| formula | space group | method | remark | result |
|---|---|---|---|---|
| tetragonal Al3PTe2 | I4/mmm, tetragonal | PBEsol | - | conventional cell volume (12 atoms) 262.5 Å³ |
| monoclinic Pd2HfO5 | Pm, monoclinic | r2SCAN | - | volume of the conventional unit cell (80 atoms) 948.0 Å³ |
| BaSrZr2O6 | Pmm2 | PET-MAD-S 1.6+D3(BJ) (machine-learned potential) | doubtful: the cell's symmetry or starting geometry may have kept it from a lower structure | cell volume V 144.2 Å³; number of formula units Z 1 |
| tetragonal Ca2LaCu | P4mm, tetragonal | PET-OMat-S (machine-learned potential) | - | cell volume (Z = 1) 129.0 Å³; volume per atom 32.24 Å³ |